Computed values

formula & space group & method & result \\
\hline
ZrSi2GeO8 & P-1 & rigid-ion Morse (force field) & volume of the conventional unit cell (Z = 1) 115.8 Å³ \\
SnZrO3 & Pm-3m & PBE & volume of the unit cell (Z = 1) 73.37 Å³; volume per atom 14.67 Å³ \\
K3Nb2BiO9 & P-3m1 & PBEsol & volume of the conventional unit cell (15 atoms) 198.3 Å³ \\
Cu3TeSe3Cl & R3m & r²SCAN+rVV10 & volume of the conventional unit cell (hexagonal axes, Z = 3) 536.4 Å³ \\
CaAc2O4 & I4/mmm & N12 & unit cell volume 232.6 Å³; number of atoms in the cell 14 \\
ZrAs & Fm-3m & r²SCAN & cell volume V (8 atoms) 162.7 Å³ \\
Ag16GaAl7B8O32 & I-4 & HSE06 & unit-cell volume 1402 Å³; number of formula units Z 2 \\
SrPb3Dy2Ta2O12 & P21 & r²SCAN & cell volume V 580.0 Å³; number of atoms in the cell 40 \\
In2AlSb3 & P3m1 & PBEsol & cell volume (12 atoms) 391.4 Å³; volume per atom 32.62 Å³ \\
Fe2Pd3Pt3 & Fmm2 & PBE & cell volume (32 atoms) 472.0 Å³; volume per atom 14.75 Å³ \\
Sc4PSb3 & Cmmm & r²SCAN & unit cell volume 380.4 Å³; number of atoms in the cell 16 \\
Ta4WRu & P4/mmm & MACE-MPA-0 (machine-learned potential) & unit cell volume (Z = 1) 102.3 Å³ \\
HfTiSi2O8 & I-4m2 & PET-OMAD-S (machine-learned potential) & conventional cell volume 245.3 Å³; number of formula units Z 2 \\
zinc-blende GaN & - & BLYP & cell volume 97.12 Å³; number of formula units Z 4; volume per atom 12.14 Å³ \\
Ag2InGaS4 & Ama2 & MACE-MPA-0 (machine-learned potential) & cell volume V 763.8 Å³; number of formula units Z 4; volume per atom 23.87 Å³ \\
SrBe(CN2)2 & I4/mcm & r²SCAN & cell volume 393.9 Å³; number of atoms in the cell 32; volume per atom 12.31 Å³ \\
rock-salt ZrC & Fm-3m & PBEsol & unit cell volume 101.9 Å³; number of atoms in the cell 8; volume per atom 12.74 Å³ \\
BaBe2Sb2 & I4/mmm & r²SCAN & unit cell volume (10 atoms) 245.5 Å³ \\
K5H4Cl & Immm & SevenNet-0 (machine-learned potential) & unit cell volume 511.3 Å³; number of formula units Z 2 \\
MgZrCo4 & F-43m & MS0 & cell volume V 318.3 Å³; number of atoms in the cell 24 \\
NaAg(NO2)2 & Cm & r²SCAN & cell volume (Z = 2) 218.4 Å³ \\
ordered BaTe0.5S2.5 & Cmm2 & PBE & unit cell volume 429.1 Å³; number of atoms in the cell 16; volume per atom 26.82 Å³ \\
omega-phase Ti & - & PBE & volume of the unit cell (3 atoms) 51.44 Å³ \\
CsLiZnO2 & P3m1 & r²SCAN & cell volume 74.16 Å³; number of atoms in the cell 5 \\
CoNiGe4 & P4/mmm & PET-OMat-S (machine-learned potential) & conventional cell volume (6 atoms) 91.50 Å³ \\
Ba2AuAs & Fm-3m & optB88-vdW & unit cell volume (Z = 4) 504.6 Å³; volume per atom 31.54 Å³ \\
beta-Cu2As2O7 & - & r²SCAN+U & unit cell volume 269.7 Å³; number of atoms in the cell 22 \\
GdPt2Sn & P63/mmc & r²SCAN & volume of the unit cell (8 atoms) 163.8 Å³ \\
GeSi4C4Sn & P3m1 & HSE06 & cell volume V 131.0 Å³; number of formula units Z 1; volume per atom 13.10 Å³ \\
rock-salt HfN & Fm-3m & LAK & unit cell volume (8 atoms) 93.93 Å³ \\
Mg5S3SeTe & Imm2 & LDA & volume of the conventional unit cell 498.4 Å³; number of formula units Z 2 \\
beta-cristobalite SiO2 & I-42d & HSE06 & unit cell volume (Z = 4) 185.9 Å³; volume per atom 15.50 Å³ \\